Simulation summary

* LaMnTiGe2 (I-4m2), (100) surface, 4.1 Å film: DFT (PBEsol) (remark: doubtful) γ_surf 1.64 J/m²
* ScInSe2O8 (P-3m1): r2SCAN meta-GGA cell volume per atom 17.1 Å³/atom
* a-Zr33.33O66.67 (at.%), Eu_Zr, mean over sites, Fermi level at the valence band's top, against distorted bcc Eu and ω-Zr: r2SCAN meta-GGA (remark: the same calculation in HSE06 failed its lab check; a learned potential made the glass) ΔEf (charge state 0) 4.21 eV, ΔEf (charge state -1) 4.53 eV, ΔEf (charge state -2) 7.50 eV
* BaEr2NiO5 (Immm): HSE06 hybrid DFT (remark: 4f levels left out) calculated energy band gap 3.68 eV
* PrMg2(111)/Co2FeAl(111): r2SCAN+rVV10 work of separation 3.03 J/m², shortest distance across the interface 2.45 Å, Φ(film) − Φ(substrate) -0.791 eV
* PrRe4B4 (P4_2/n): Meep, on r2SCAN dense-line contrast of the mask 95.1 %, mask-induced best-focus difference between two pitches 5.4 nm
* Ga2AsP(001) [zincblende (100)]/ZnSiAs2(100), fit 4: r2SCAN+rVV10 minimum film–substrate interatomic distance 2.32 Å, dipole-induced energy shift at the interface 0.32 eV
* Ni5RhPt4 (P4/mmm): r2SCAN meta-GGA bulk resistivity times mean free path along the axis where the product is largest 11.3 ×10⁻¹⁶ Ω m², degree of transport spin polarisation 30 %
* ordered Mg0.2Cd0.8Te (R3m), uniaxial strain ε = +0.75% along [1-100]: SG4 calculated energy band gap 0.91 eV
* VGeAs (I4mm), constrained to the NbGeAs lattice: DFT (PBEsol) calculated energy band gap 0.00 eV
* Cs2CoO3 (Cmcm): HSE06 hybrid DFT calculated direct band gap 3.05 eV
* ordered CdS0.75Se0.25 (I4/mmm), uniaxial strain ε = -1% along [100]: DFT (PBEsol) (remark: without LO-TO splitting) maximum zone-center phonon frequency (no LO-TO splitting) 243 cm⁻¹
* Cr4RuIr (F-43m): r2SCAN meta-GGA absorption cross section per unit volume of a small sphere in water from 400 to 700 nm 8.0 μm²/μm³, absorption cross section per unit volume of a small sphere in water from 700 to 1350 nm 2.7 μm²/μm³
* grossite calcium dialuminate, conduction electrons: r2SCAN with spin–orbit coupling Seebeck coefficient at 300 K and a carrier concentration of 1e+18 cm⁻³ -387 μV/K, Seebeck coefficient at 300 K and a carrier concentration of 1e+19 cm⁻³ -198 μV/K, Seebeck coefficient at 300 K and a carrier concentration of 1e+20 cm⁻³ -60 μV/K
* (100) CuSi2P3 surface (Imm2): r2SCAN meta-GGA work function 5.13 eV
* CaZn3 (Cmcm): r2SCAN meta-GGA formation enthalpy -0.26 eV/atom